{"formula": "La3RuN5", "sg": "Pnma, no. 62", "xc": "r²SCAN+rVV10", "net magnetic moment μ [Bohr magnetons per atom]": 0.00}
{"formula": "YNbGe", "sg": "P4/nmm, no. 129", "xc": "PET-OMat-S (machine-learned potential)", "remark": "without LO-TO splitting", "highest-frequency Γ mode without LO–TO splitting [1/cm]": 234}
{"formula": "lead(II) sulfide", "sg": "P4/mnc, no. 128", "measured": "PbS (NaCl type, Fm-3m): band gap 0.42 eV", "xc": "HSE06", "calculated band-gap energy [eV]": 1.16}
{"formula": "BiSbO3", "sg": "R-3", "xc": "r²SCAN+rVV10", "energy offset between the first and second valence bands [eV]": 0.54}
{"formula": "PbBiCu4FeS6", "sg": "Pmc21, no. 26", "xc": "r2SCAN", "calculated minimum vertical gap between the valence and conduction bands [eV]": 0.67, "calculated electronic band gap Eg with SOC included [eV]": 0.51}
{"formula": "La6Al2CO", "sg": "Fm-3m", "xc": "r2SCAN", "formation enthalpy [eV atom⁻¹]": -0.91}
{"formula": "wurtzite CdSe", "sg": "P63mc", "case": "electrons", "xc": "PBEsol on HSE06 bands + SOC", "maximum phonon energy [meV]": 25}
{"formula": "Sr6Au5", "sg": "Immm", "xc": "r2SCAN", "R at λ = 450 nm [%]": 22, "R at λ = 550 nm [%]": 59, "R at λ = 633 nm [%]": 68, "R at λ = 650 nm [%]": 70}
{"formula": "KLuO2", "sg": "R-3m, no. 166", "case": "at 600 K", "xc": "r2SCAN", "κL,a [W/mK]": 5.8, "phonon thermal conductivity along b [W/mK]": 5.8, "c-axis phonon thermal conductivity kph [W/mK]": 2.0}
{"formula": "BaCa(BO3)F", "sg": "Cm", "xc": "r²SCAN + SOC", "magnitude of the valence-band spin splitting [meV]": 0.00, "energy separation of the spin-split conduction bands [meV]": 0.00}
{"formula": "K3Na2SiP3", "sg": "Cmce, no. 64", "xc": "r²SCAN+rVV10", "closest Si–P contact distance [Å]": 2.30, "closest Na–P contact distance [Å]": 2.78, "closest K–P contact distance [Å]": 3.21, "closest K–Na contact distance [Å]": 3.29}
{"formula": "Cs2CdZn2O4", "sg": "C2/m, no. 12", "xc": "r2SCAN", "atomic volume [Å³ per atom]": 17.4}
{"formula": "CdBeTe2", "sg": "I-42d", "case": "(110) surface", "xc": "HSE06, as a correction to r²SCAN+rVV10", "surface ionization potential from the HSE06 hybrid functional [eV]": 5.64, "surface hybrid-functional (HSE06) electron affinity at the most stable facet [eV]": 3.00}
{"formula": "calcium dodecahydro-closo-dodecaborate", "sg": "C2/c, no. 15", "case": "v_Ca defect, in equilibrium with the phases into which the crystal would decompose", "xc": "r²SCAN with HSE06 band edges", "remark": "further charges may be stable", "E_form at the VBM (q = 0) [eV]": 4.22, "E_form at the VBM (q = -2) [eV]": 9.67}
{"formula": "CoSnF4", "sg": "C2, no. 5", "xc": "r²SCAN+U", "electron m* (∥ b) [m_e]": 0.97, "electron effective mass in a direction tilted 8 degrees from the c axis [m_e]": 1.8, "electron effective mass at 8° from the normal to the bc plane [m_e]": 6.2}
{"formula": "ordered Y3PtSe1.5S0.5", "sg": "C2/m, no. 12", "xc": "r2SCAN", "orbital-resolved DOS at EF for Y 4d (eV⁻¹ per Y atom)": 0.71, "orbital-resolved DOS at EF for Pt 5d (eV⁻¹ per Pt atom)": 0.091, "orbital-resolved DOS at EF for Se 4p (eV⁻¹ per Se atom)": 0.091, "orbital-resolved DOS at EF for S 3p (eV⁻¹ per S atom)": 0.047}
{"formula": "CaNi2Zn9", "sg": "P6/mmm, no. 191", "xc": "r2SCAN", "magnitude of e²qQ/h at the Ni site [MHz]": 10.8, "highest nuclear quadrupole resonance frequency of nickel [MHz]": 5.42}
{"formula": "WPd2Ag", "sg": "P4/mmm", "xc": "HSE06", "remark": "without LO-TO splitting", "highest-frequency Γ mode without LO–TO splitting [1/cm]": 215}
{"formula": "BaSr2CaSb2O", "sg": "I4mm, no. 107", "xc": "r²SCAN and r²SCAN+rVV10", "remark": "signs depend on the cell's orientation", "linear electro-optic coefficient r33 [pm/V]": 3.26, "linear electro-optic coefficient r13 [pm/V]": -2.52, "linear electro-optic coefficient r51 [pm/V]": -2.38}
{"formula": "P213 PtAl(110) on F-43m YPtSb(110)", "xc": "r²SCAN+rVV10", "remark": "this method failed a lab check: work of separation", "W_sep [J/m2]": 2.67}
{"formula": "indium(III) phosphide", "case": "hole transport", "xc": "HSE06 + SOC", "absolute Seebeck coefficient S(T = 600 K) at doping level N = 1e+18 cm⁻³ [μV K⁻¹]": 614, "absolute Seebeck coefficient S(T = 600 K) at doping level N = 1e+19 cm⁻³ [μV K⁻¹]": 417, "absolute Seebeck coefficient S(T = 600 K) at doping level N = 1e+20 cm⁻³ [μV K⁻¹]": 230, "absolute Seebeck coefficient S(T = 600 K) at doping level N = 1e+21 cm⁻³ [μV K⁻¹]": 84}
{"formula": "Pd2InSe3", "sg": "P-3m1, no. 164", "xc": "r2SCAN", "barycentre of the filled part of the Se 4p band referenced to the Fermi energy [eV]": -3.76}
{"formula": "Ca2Pd6As3", "sg": "P-62m, no. 189", "xc": "r2SCAN", "Drude plasma energy ħΩ_p [eV]": 2.89, "Fermi-surface rms average of vF [×10⁵ m/s]": 4.99, "product of resistivity and mean free path [×10⁻¹⁶ Ω m²]": 30.6, "lowest free-carrier plasma energy [eV]": 2.63, "largest intraband plasma frequency [eV]": 3.34, "resistivity scaling figure of merit ρλ for the best axis [×10⁻¹⁶ Ω m²]": 21.3}
{"formula": "Sc3Ir2Si4", "sg": "Pnma, no. 62", "xc": "r2SCAN", "D(EF) with spin-orbit interaction [per eV per atom]": 0.37, "cohesive energy including spin-orbit coupling [eV atom⁻¹]": 5.85}